Pd3GeSe (Pmc21)
functional: r2SCAN meta-GGA
plasma frequency: 2.69 eV
square root of the mean-square Fermi velocity: 3.21 ×10⁵ m/s
bulk resistivity × electron mean free path: 23.2 ×10⁻¹⁶ Ω m²
plasma frequency along the direction where it is lowest: 2.11 eV
max. plasma freq.: 3.28 eV
ρ0λ along the best axis: 15.9 ×10⁻¹⁶ Ω m²

yttrium zirconium sulfide YZr4S8 (#166)
functional: r2SCAN meta-GGA
plasma frequency: 3.38 eV
square root of the mean-square Fermi velocity: 5.71 ×10⁵ m/s
bulk resistivity × electron mean free path: 25.3 ×10⁻¹⁶ Ω m²
plasma frequency along the direction where it is lowest: 1.91 eV
max. plasma freq.: 3.91 eV
ρ0λ along the best axis: 18.8 ×10⁻¹⁶ Ω m²